Simulation summary

When ordered GeS0.5Te0.5 in R3m is calculated with GW (G0W0@PBE), the calculated min. direct gap is 0.341 eV.

We ran r²SCAN on a (010)-oriented InAl2B2As5 surface in Cm (7.5 Å thin film) and found that its calculated min. direct gap is 1.192 eV.

We ran GGA-PBEsol on SnGeSeTe in R3m ((0001) biaxial strain, ε = -1.5%) (remark: doubtful: the gap is so narrow that the bands may be crossed or inverted) and found that its calculated min. direct gap is 0.247 eV.

We ran LDA on FrNa2AsO4 in I-42m and found that its calculated min. direct gap is 2.930 eV.

When a (11-20)-oriented NaLuSe2 surface in R-3m (4.0 Å thin film) is calculated with TASK, the calculated min. direct gap is 4.431 eV.

We ran DD-RSH-CAM on YScIn2N4 in R-3m and found that its calculated min. direct gap is 2.941 eV.

We ran HSE on gahnite (zinc aluminate) (-0.75% [111] uniaxial strain) and found that its calculated min. direct gap is 5.977 eV.

When Li2CdSiSe2STe in Cm is calculated with TASK, the calculated min. direct gap is 3.131 eV.